DFT results

Compound  Space group  Method  Result
SnZn₄Ni₁₅  P4/mmm  r2SCAN + spin-orbit coupling  magnetic anisotropy constant 0.20 MJ/m³; magnetic anisotropy energy 0.020 meV per magnetic atom; magnetic anisotropy field 1.6 T; magnetic hardness parameter 1.55; bound on the energy product 21 kJ/m³; spin magnetisation 0.32 T
CrLi₂O₂  Immm  r2SCAN + spin-orbit coupling  magnetic anisotropy constant 0.83 MJ/m³; magnetic anisotropy energy 0.26 meV per magnetic atom
CoRh2Pt  P4/mmm  r2SCAN + spin-orbit coupling  magnetic anisotropy constant 0.96 MJ/m³; magnetic anisotropy energy 0.33 meV per magnetic atom; magnetic anisotropy field 3.2 T; magnetic hardness parameter 1.47; bound on the energy product 111 kJ/m³; spin magnetisation 0.75 T
Fe4CoGe2  R-3m  r2SCAN + spin-orbit coupling  magnetic anisotropy constant -0.23 MJ/m³; magnetic anisotropy energy -0.025 meV per magnetic atom; spin magnetisation 1.52 T
Ni₉FeCr₂  P4/mmm  r2SCAN + spin-orbit coupling  magnetic anisotropy constant -0.26 MJ/m³; magnetic anisotropy energy -0.027 meV per magnetic atom; spin magnetisation 1.17 T
Pt₂NiCo  Pmmm  r2SCAN + spin-orbit coupling  magnetic anisotropy constant 6.62 MJ/m³; magnetic anisotropy energy 1.1 meV per magnetic atom; magnetic anisotropy field 20 T; magnetic hardness parameter 3.48; spin magnetisation 0.83 T
BaMnSbF  P4/nmm  r2SCAN + spin-orbit coupling  magnetic anisotropy constant 0.63 MJ/m³; magnetic anisotropy energy 0.38 meV per magnetic atom
SrLaFeTiO6  F-43m  r2SCAN + spin-orbit coupling  magnetic anisotropy constant -0.071 MJ/m³; magnetic anisotropy energy -0.053 meV per magnetic atom